Calculated properties

In₅SnY₆ in No. 71 by DFT-r2SCAN → electrons per atom (filled shells, Y 4d) 2.1, band centre from the Fermi level (filled shells, Y 4d) -2.15 eV, electrons per atom (filled shells, In 5s) 1.2, band centre from the Fermi level (filled shells, In 5s) -5.96 eV, electrons per atom (filled shells, In 5p) 2.2, band centre from the Fermi level (filled shells, In 5p) -2.36 eV
Zr2CoPTe in P63/mmc by DFT-r2SCAN → electrons per atom (filled shells, Zr 4d) 3.2, band centre from the Fermi level (filled shells, Zr 4d) -2.71 eV, electrons per atom (filled shells, Co 3d) 7.9, band centre from the Fermi level (filled shells, Co 3d) -2.14 eV, electrons per atom (filled shells, P 3p) 3.7, band centre from the Fermi level (filled shells, P 3p) -4.98 eV
YCu6O8 in Fm-3m by DFT-r2SCAN → electrons per atom (filled shells, Y 4d) 1.2, band centre from the Fermi level (filled shells, Y 4d) -4.50 eV, electrons per atom (filled shells, Cu 3d) 9.2, band centre from the Fermi level (filled shells, Cu 3d) -3.04 eV, electrons per atom (filled shells, O 2p) 5.1, band centre from the Fermi level (filled shells, O 2p) -4.04 eV
CaY5Al3 in P63/mcm by DFT-r2SCAN → electrons per atom (filled shells, Y 4d) 2.1, band centre from the Fermi level (filled shells, Y 4d) -1.41 eV, electrons per atom (filled shells, Al 3p) 2.6, band centre from the Fermi level (filled shells, Al 3p) -1.53 eV
Au₇Ga₄Y₃ in No. 12 by DFT-r2SCAN → electrons per atom (filled shells, Ga 4p) 2.6, band centre from the Fermi level (filled shells, Ga 4p) -3.36 eV
C34H22S4 in C2/m by r2SCAN+rVV10 → electrons per atom (filled shells, C 2p) 3.1, electrons per atom (filled shells, H 1s) 0.7, band centre from the valence band top (filled shells, H 1s) -6.96 eV, electrons per atom (filled shells, S 3p) 3.9, band centre from the valence band top (filled shells, S 3p) -4.53 eV
LiMn₂O₆Sn in No. 1 by r2SCAN+U → electrons per atom (filled shells, O 2p) 5.0, band centre from the valence band top (filled shells, O 2p) -3.64 eV
C4H14Li2O12P4 in C2/c by r2SCAN+rVV10 → electrons per atom (filled shells, O 2p) 5.0, band centre from the valence band top (filled shells, O 2p) -2.71 eV
AuBa₄ClI₂ in No. 10 by r2SCAN+rVV10 → electrons per atom (filled shells, Cl 3p) 5.8, band centre from the Fermi level (filled shells, Cl 3p) -6.54 eV
BBaNaS₃ in No. 12 by DFT-r2SCAN → electrons per atom (filled shells, Ba 5p) 6.0, band centre from the valence band top (filled shells, Ba 5p) -12.28 eV, electrons per atom (filled shells, B 2p) 2.3, electrons per atom (filled shells, S 3p) 4.9, band centre from the valence band top (filled shells, S 3p) -2.09 eV
Ru₃SnTi₂ in No. 123 by DFT-r2SCAN → electrons per atom (filled shells, Ti 3d) 2.7, band centre from the Fermi level (filled shells, Ti 3d) -3.00 eV, electrons per atom (filled shells, Ru 4d) 7.5, band centre from the Fermi level (filled shells, Ru 4d) -3.16 eV, electrons per atom (filled shells, Sn 5s) 1.2, band centre from the Fermi level (filled shells, Sn 5s) -9.45 eV
La8PSe4S3 in R-3m by r2SCAN+rVV10 → electrons per atom (filled shells, La 5d) 2.1, electrons per atom (filled shells, La 4f) 0.2, band centre from the Fermi level (filled shells, La 4f) -2.42 eV, electrons per atom (filled shells, P 3p) 3.7, band centre from the Fermi level (filled shells, P 3p) -2.85 eV, electrons per atom (filled shells, Se 4p) 4.5